Simulation summary

Calculations on glassy Si0.1C0.63N0.07H0.2 (2.733 g/cc) with r2SCAN+rVV10 (remark: a learned potential made the glass; the glass is under strong stress) yield a vibrational entropy S_vib at 300 K of 0.645 k_B per atom and a zero-point energy (ZPE) of 187 meV/atom.

Calculations on glassy SnO2-ZnO-ZrO2 (38 mol% ZnO and 6 mol% ZrO2, balance SnO2) with r2SCAN+rVV10 (remark: a learned potential made the glass) yield a vibrational entropy S_vib at 300 K of 2.48 k_B per atom and a zero-point energy (ZPE) of 65.3 meV/atom.